Simulation summary

When BiIn$_{2}$Mg$_{2}$ (No. 127) is calculated with r2SCAN+rVV10, the E$_{form}$ is -0.04 eV/atom.
We ran r2SCAN+U on CaMoO3 (P21/c) (remark: without LO-TO splitting) and found that its highest-frequency Γ mode without LO–TO splitting is 744 cm-1.
When n-type conduction in HfPtBa$_{2}$O$_{6}$ (No. 225) is calculated with r2SCAN with spin–orbit coupling, the thermopower S with 1e+18 carriers/cm³ at 600 K is -722 μV K⁻¹, the thermopower S with 1e+19 carriers/cm³ at 600 K is -523 μV K⁻¹, the thermopower S with 1e+20 carriers/cm³ at 600 K is -326 μV K⁻¹ and the thermopower S with 1e+21 carriers/cm³ at 600 K is -143 μV K⁻¹.
When Co$_{6}$LaSi$_{6}$ (No. 191) is calculated with r²SCAN, the EFG V$_{zz}$ (La) is -6.23 ×10²¹ V/m², the lanthanum electric field gradient (EFG) asymmetry parameter is 0.00, the modulus of the lanthanum nuclear quadrupole coupling e²Qq/h is 31.0 MHz, the highest ν$_{NQR}$(La) is 6.65 MHz, the EFG V$_{zz}$ (Co) is -1.47 ×10²¹ V/m² and the cobalt electric field gradient (EFG) asymmetry parameter is 0.32.
We ran r²SCAN on Zn$_{4}$CsAs$_{3}$ (No. 123) and found that its energy above the hull (EAH) is 0.0 meV atom⁻¹, its atomisation energy per atom is 2.30 eV/atom and its density is 5.52 g/cm^3.
When In$_{3}$SbSe$_{3}$ (No. 6) is calculated with HSE, the computed band-gap energy is 1.39 eV.
When AuNiHf (No. 62) is calculated with r²SCAN, the E$_{form}$ is -0.48 eV/atom.
We ran GGA-PBEsol on Sc$_{2}$Si (No. 189) and found that its N(E) within ~0.2 eV of E$_{F}$ is 1.327 states/eV per atom.
We ran r²SCAN on Zn$_{2}$Au$_{8}$Pt (No. 12) and found that its density of states at the Fermi level with spin-orbit coupling is 0.32 per eV per atom.
We ran r²SCAN on U2SbN2 (I4/mmm) and found that its U-site μ$_{spin}$ magnitude (incl. SOC) is 1.23 μB, its Sb-site μ$_{spin}$ magnitude (incl. SOC) is 0.19 μB and its net spin magnetic moment including spin–orbit interaction is 2.80 μB per formula unit.
When Ba2CaMoO6 (C2/m) is calculated with GGA-PBEsol (remark: doubtful), the conduction-band effective mass is 0.85 m₀.
When GdPd (Cmcm) is calculated with revPBE, the E$_{form}$ is -0.86 eV/atom. When it is measured, the formation enthalpy is -165 kJ/mol (298 K, high temperature calorimetry).
When CaMg$_{2}$S$_{3}$O$_{12}$ (No. 176) is calculated with r²SCAN, the electron effective mass for density of states calculations is 0.69 m₀, the N$_{C}$ (300 K) is 1.4e+19 per cm³, the energy offset of the second conduction band from the first is 1.04 eV, the hole eff. mass is 18 m₀, the hole DOS effective mass is 19 m₀ and the effective density of states in the valence band at 300 K is 2e+21 per cm³.
We ran GGA-PBEsol on the Pt$_{6}$ScMg$_{8}$(0001) surface (No. 148) (10.8 Å slab) and found that its electron work function is 3.34 eV.
When CrScK$_{2}$S$_{4}$ (No. 10) is calculated with r²SCAN, the EFG V$_{zz}$ (Sc) is 1.06 ×10²¹ V/m², the scandium electric field gradient (EFG) asymmetry parameter is 0.64, the modulus of the scandium nuclear quadrupole coupling e²Qq/h is 5.64 MHz, the highest ν$_{NQR}$(Sc) is 1.16 MHz, the EFG V$_{zz}$ (Cr) is 0.70 ×10²¹ V/m² and the chromium electric field gradient (EFG) asymmetry parameter is 0.33.
When GaCu$_{2}$NiLa (No. 44) is calculated with r²SCAN, the elastic constant C$_{44}$ is 39.9 GPa, the elastic constant C$_{55}$ is 38.7 GPa and the elastic constant C$_{66}$ is 2.6 GPa.
We ran r²SCAN on the Ti$_{8}$C$_{4}$O$_{3}$(110) surface (No. 12) (top layer a half layer of Ti, then C$_{2}$O$_{2}$, 4 Ti and C$_{2}$O) and found that its electron work function is 3.56 eV.
When HfS$_{2}$ (No. 166) is calculated with r2SCAN+rVV10, the cohesive energy with SOC is 5.95 eV/atom.
When a neutral oxygen vacancy in BaGeTeO$_{6}$ (No. 188) (oxygen-rich environment) is calculated with r²SCAN, the unrelaxed E$_{form}$ is 4.17 eV and the net magnetic moment change Δμ is 0.0 μB.
When Fe$_{2}$BaC$_{2}$ (No. 139) is calculated with r²SCAN (remark: The state that began with all its spins parallel has moments of quite other sizes, and lies 55 meV per spin above this order in r2SCAN, which is far less than in the model. So its spins don't follow the model, and none of these values can be relied on), the mean Fe spin moment together with the spin it induces in its surroundings is 1.49 μB.
We ran GGA-PBEsol on Tl2LiAgBr2Cl2 (Pmm2) (remark: without LO-TO splitting) and found that its highest-frequency Γ mode without LO–TO splitting is 253 cm-1.
We ran HSE on Sn$_{3}$Pb$_{3}$SeS$_{5}$ (No. 8) (-0.75% (100) biaxial strain) and found that its longest Pb–neighbour distance in the first coordination sphere is 2.803 Å and its perpendicular strain ε$_{⊥}$ along the (100) normal is 0.444 %.
We ran HSE on CoRhSi (Cmcm) and found that its computed band-gap energy is 0.00 eV.
We ran r²SCAN on Cr$_{5}$Te$_{6}$Se$_{2}$ (No. 12) and found that its d ln μ/d ln V of the magnetic moment μ is 0.48 and its hydrostatic bulk modulus is 41.8 GPa.